First-principles data

Ba7Sn(BO3)6 (space group R-3) was studied in DFT (r2SCAN), where its E(VB) − E(VB−1) equals 0.00 eV. Y8Zn2Ga (space group C2/m, #12) was studied in DFT (r2SCAN), where its absolute value of the nuclear quadrupole coupling constant of gallium equals 10.2 MHz and its highest ν_NQR(Ga) equals 5.17 MHz. Tl3OsF8 (space group P6_3mc, #186) was studied in DFT (r2SCAN), where its V_zz(Tl) equals -21.6 ×10²¹ V/m² and its Tl quadrupolar asymmetry parameter η_Q equals 0.31. Within DFT (r2SCAN), ZrRu3B (space group Pm-3m) is found to have a mean Bader effective charge Q_B of Zr of 1.76 e, a mean Bader effective charge Q_B of Ru of -0.49 e and a mean Bader effective charge Q_B of B of -0.28 e. Y6MnSn2S14 (space group P3, #143) (T/K = 300) was studied in DFT (r2SCAN), where its 50% quantile of the κ_L-weighted phonon frequency distribution for a 100 nm grain size equals 40 cm⁻¹ and its 90% quantile of the κ_L-weighted phonon frequency distribution for a 100 nm grain size equals 126 cm⁻¹. Within r²SCAN+rVV10, PbOsF7 (space group P-1, #2) is found to have an average Bader volume per Pb atom of 20.8 Å³, an average Bader volume per Os atom of 10.2 Å³ and an average Bader volume per F atom of 12.7 Å³. Within DFT (r2SCAN), Hf3GeO8 (space group I-42m, #121) is found to have an energy above the ground-state hull of 12 meV/atom, an energy of cohesion of 7.11 eV per atom, a mass density of 9.43 g/cm3 and a heat of formation with spin-orbit effects included of -3.298 eV per atom. Tm5Ru2 (space group C2/c, #15) was studied in DFT (r2SCAN), where its average Bader volume per Tm atom equals 20.3 Å³ and its average Bader volume per Ru atom equals 34.1 Å³.